Calculated properties

| Compound | Space group | System | Functional | Remark | Result |
|---|---|---|---|---|---|
| B2 PdCu | - | (110) biaxial strain, ε = +1.5% | GGA-PBE | - | mean Fermi velocity 3.786 10⁵ m/s; energy relative to the unstrained cell 3.847 meV/atom |
| hcp rhenium | P6₃/mmc | - | GGA-PBE | doubtful | mean Fermi velocity 4.972 10⁵ m/s |
| L12 LuPt₃ | Pm3̄m | - | r²SCAN | doubtful | mean Fermi velocity 4.136 10⁵ m/s |
| rock-salt lanthanum antimonide | - | (001) biaxial strain, ε = -3% | PBE+D3 | - | mean Fermi velocity 4.942 10⁵ m/s; Drude plasma energy (mean over directions) 1.804 eV; Drude plasma energy (in the basal plane) 1.835 eV; Drude plasma energy (along c) 1.740 eV; resistivity times mean free path, ρλ (mean over directions) 81.38 10⁻¹⁶ Ω m²; resistivity times mean free path, ρλ (in the basal plane) 79.25 10⁻¹⁶ Ω m² |